Computed values

- K3IO5 (P4/nmm): r²SCAN unit cell volume (18 atoms) 315.4 Å³
- NiCoB2 (Amm2): PBE unit cell volume 63.50 Å³, number of atoms in the cell 8
- MgCu2SiSe3S (Cm): r²SCAN unit cell volume (Z = 2) 336.5 Å³
- FeCo2 (C2/c): MEAM (force field) unit cell volume 136.5 Å³, number of formula units Z 4
- AlGaAsSb (Pmm2): PBE unit cell volume 108.0 Å³, number of atoms in the cell 4
- RhNa3F6 (P2_1/c): r²SCAN unit cell volume (Z = 2) 249.8 Å³
- Ti2MoSi6 (C222): PBEsol unit cell volume (18 atoms) 244.4 Å³
- Ag4HfTe4 (I-42m): r²SCAN unit cell volume (18 atoms) 547.0 Å³
- HfGeSiN4 (Cm): optB88-vdW unit cell volume (28 atoms) 310.7 Å³
- Al2In2NP3 (Amm2): PBEsol+D3(BJ) unit cell volume 312.6 Å³, number of formula units Z 2
- IrRu6 (R-3m): SevenNet-l3i5 (machine-learned potential) unit cell volume (hexagonal axes) 294.3 Å³, number of atoms in the cell 21, volume per atom 14.02 Å³
- MoVC (Cmmm): PBEsol unit cell volume (Z = 4) 139.6 Å³